PBEsol, harmonic run on Co6Fe [C2/m] finished: lowest optical phonon at Γ (negative if imaginary) by PBEsol = 125 cm⁻¹, highest phonon at Γ without the LO shift by PBEsol = 292 cm⁻¹, lowest phonon among the waves that double the cell (negative if imaginary) by PBEsol = -40 cm⁻¹, most imaginary phonon (negative, or 0 if there is none) by PBEsol = -45 cm⁻¹, top of the phonon spectrum by PBEsol = 305 cm⁻¹
r2SCAN run on As12Co4Sr [Im-3] finished: net moment = 0.12 μB/atom
r2SCAN+U+rVV10 shifted to the HSE06 gap run on AgCl8Fe2 [C2/m] finished: refractive index at long wavelengths = 2.17, electronic permittivity = 4.71, refractive index at 589 nm = 2.07, birefringence at long wavelengths = 0.435, birefringence at 589 nm = 0.353, onset of direct absorption at 1 per μm = 1.36 eV
r2SCAN run on AgF4H2Rb [I222] finished: distance to the next valence band = 0.62 eV
r2SCAN+rVV10 run on CdHg4Te5 [P3m1], neutral Hg monovacancy, Hg-rich growth, 1b site at fractional coordinates 1/3, 2/3, 0.7 finished: unrelaxed formation energy = 1.93 eV
r2SCAN run on Ti3Ir4Zn [Pmma] finished: unscreened plasma energy of free electrons = 3.62 eV, least unscreened plasma energy over polarisations = 1.98 eV, lowest plasmon = 13.93 eV, sunlight absorbed by an opaque piece = 44 %, daylight through a 10 nm film = 17 %, width of hyperbolic range = 0.00 eV
r2SCAN+rVV10 with HSE06 band edges run on PaRbS3 [Pm-3m], native S interstitial (remark: further charges may be stable) finished: zero phonon line (hole capture at charge -2) = 1.31 eV, classical barrier to nonradiative capture (hole capture at charge -2) = 0.02 eV
vdW-DF-C09 run on In4Sb2SeSn [I-42m] finished: elastic constant C44 = 21.96 GPa, Poisson's ratio (Hill average) = 0.314, longitudinal speed of sound in a polycrystal = 3.381 km/s, transverse speed of sound in a polycrystal = 1.762 km/s, elastic Debye temperature = 180.6 K
r2SCAN+U run on Ni2P2O7 [C2/m] (remark: without LO-TO splitting) finished: top optical phonon = 1166 cm-1
r2SCAN run on cubic pyrochlore yttrium pyrogermanate finished: static permittivity = 16.7
r2SCAN+rVV10 run on AgNTe2 [Cmmm] finished: shear modulus = 6.1 GPa, Young's modulus = 15.8 GPa, Poisson ratio = 0.29, density = 5.15 g/cm³, hydrostatic bulk modulus = 8.3 GPa, universal anisotropy index = 12
r2SCAN run on Cd3CsLiO4 [Cm] finished: hole mass (at 12° from the normal to the bc plane) = 2.3 m_e, hole mass (along b) = 2.6 m_e, hole mass (at 12° from c) = 4.1 m_e